First-principles data

In2CCl2 in P-3m1 | r²SCAN | frequency of the lowest Γ-point optical mode (negative values denote imaginary frequencies) 83.51 cm^-1
NaCdIrH6 in F-43m | LDA | frequency of the lowest Γ-point optical mode (negative values denote imaginary frequencies) 74.50 cm^-1
BaCuSn3 in I4mm, +1% equibiaxial strain in (100), other strain components zero | r²SCAN | frequency of the lowest Γ-point optical mode (negative values denote imaginary frequencies) 65.18 cm^-1
magnesium metasilicate in Pmma | rev-vdW-DF2 | frequency of the lowest Γ-point optical mode (negative values denote imaginary frequencies) -111.9 cm^-1
Ti5Pd in Cmmm, +2% uniaxial strain parallel to [100] | MEAM (force field) | frequency of the lowest Γ-point optical mode (negative values denote imaginary frequencies) 70.30 cm^-1
YScIn2N4 in C2/m, +1.2% (001) biaxial strain | r²SCAN | frequency of the lowest Γ-point optical mode (negative values denote imaginary frequencies) 109.0 cm^-1 | direction-averaged optical dielectric constant 8.142 | static refractive index n(0) averaged over directions 2.853
mercury(II) selenide in R3m, in the CdSe lattice | PET-MAD-S 1.6 (machine-learned potential) | frequency of the lowest Γ-point optical mode (negative values denote imaginary frequencies) 13.33 cm^-1
Ag2MnPbTe4 in I-42m, in the Ag2HgPbTe4 lattice | GGA-PBEsol | frequency of the lowest Γ-point optical mode (negative values denote imaginary frequencies) 35.61 cm^-1
ordered ZnS0.8Te0.2 in I-4m2 | r²SCAN | frequency of the lowest Γ-point optical mode (negative values denote imaginary frequencies) 52.11 cm^-1 | direction-averaged optical dielectric constant 5.978 | static refractive index n(0) averaged over directions 2.445
Ag3Pd in I4/mmm, in the Ag3Cu lattice | GGA-PBEsol | frequency of the lowest Γ-point optical mode (negative values denote imaginary frequencies) 138.2 cm^-1
Li3POSe3 in Cm | MACE-MPA-0 (machine-learned potential) | frequency of the lowest Γ-point optical mode (negative values denote imaginary frequencies) 68.30 cm^-1
omega-phase columbium, +3% uniaxial strain parallel to [1-100] | LDA | frequency of the lowest Γ-point optical mode (negative values denote imaginary frequencies) -170.8 cm^-1
RbKNaP in P63mc | GGA-PBEsol | frequency of the lowest Γ-point optical mode (negative values denote imaginary frequencies) 52.73 cm^-1
ordered Cd0.25Hg0.25Zn0.5Te in I-4 | GGA-PBEsol | frequency of the lowest Γ-point optical mode (negative values denote imaginary frequencies) 33.25 cm^-1
NbPt2 in Immm, -1.6% (001) biaxial strain | GGA-PBEsol | frequency of the lowest Γ-point optical mode (negative values denote imaginary frequencies) 114.9 cm^-1
La4VP2Se in P2/m | HSE (remark: not the ground state) | frequency of the lowest Γ-point optical mode (negative values denote imaginary frequencies) 62.56 cm^-1
RbCs4AuP2 in R-3m | HSE | frequency of the lowest Γ-point optical mode (negative values denote imaginary frequencies) 26.80 cm^-1
SnSe in P3m1, on the lattice of GeSe | LDA (remark: doubtful: it relaxed to a cell whose proportions differ from the given one's by over 8%) | frequency of the lowest Γ-point optical mode (negative values denote imaginary frequencies) 84.32 cm^-1
gamma-molybdenum monocarbide, +3% (10-10) biaxial strain | GGA-PBEsol | frequency of the lowest Γ-point optical mode (negative values denote imaginary frequencies) 463.7 cm^-1
CsKPdC2 in P3m1 | vdW-DF-C09 | frequency of the lowest Γ-point optical mode (negative values denote imaginary frequencies) 40.22 cm^-1
8H-carborundum in P63mc, at a pressure of 7.5 GPa | r²SCAN | frequency of the lowest Γ-point optical mode (negative values denote imaginary frequencies) 115.8 cm^-1 | average lattice thermal conductivity at 300 K 419.3 W/m·K | in-plane (⊥ c) lattice thermal conductivity at 300 K 472.7 W/m·K | c-axis lattice thermal conductivity at 300 K 312.6 W/m·K | mean phonon thermal conductivity κph at 300 K, excluding phonon-isotope scattering 484.2 W/m·K; vs experiment: SiC (4H, P63mc) at ambient pressure: thermal conductivity = 4.9 W/(cm K) (298 K, high purity); SiC (6H, P63mc) at ambient pressure: thermal conductivity = 273 W/(m K) (single crystal, along c, 300 K, semi-insulating); SiC (α, P63mc) at ambient pressure: thermal conductivity = 490 W/(m K) (in the basal plane)
TaIrGe in F-43m | rev-vdW-DF2 | frequency of the lowest Γ-point optical mode (negative values denote imaginary frequencies) 177.3 cm^-1
Re3SnGe2 in P6/mmm | r²SCAN | frequency of the lowest Γ-point optical mode (negative values denote imaginary frequencies) -99.23 cm^-1
ordered In0.6Al0.4P0.6As0.4 in R3m, at a pressure of 1.5 GPa | GGA-PBEsol | frequency of the lowest Γ-point optical mode (negative values denote imaginary frequencies) 35.25 cm^-1
Cu6Te3Se in R3 | MACE-MPA-0 (machine-learned potential) | frequency of the lowest Γ-point optical mode (negative values denote imaginary frequencies) 54.24 cm^-1
Ca2LaSc in P4mm | HSE | frequency of the lowest Γ-point optical mode (negative values denote imaginary frequencies) 86.53 cm^-1
MgLaPd2Ge in I-4m2 | MACE-MPA-0 (machine-learned potential) | frequency of the lowest Γ-point optical mode (negative values denote imaginary frequencies) 61.53 cm^-1
Ti4CoCu3 in P4mm | GGA-PBEsol | frequency of the lowest Γ-point optical mode (negative values denote imaginary frequencies) 53.25 cm^-1
A15 V3Ir in Pm-3n, +3.6% (111) biaxial strain | r²SCAN | frequency of the lowest Γ-point optical mode (negative values denote imaginary frequencies) 127.2 cm^-1
HfTiRuFe in P4mm | PET-OMat-S (machine-learned potential) | frequency of the lowest Γ-point optical mode (negative values denote imaginary frequencies) 112.2 cm^-1
ordered InSb0.75P0.25 in Cm | r²SCAN | frequency of the lowest Γ-point optical mode (negative values denote imaginary frequencies) 31.15 cm^-1
TiCu2Al3 in Pm | PET-MAD-S 1.6 (machine-learned potential) | frequency of the lowest Γ-point optical mode (negative values denote imaginary frequencies) 107.9 cm^-1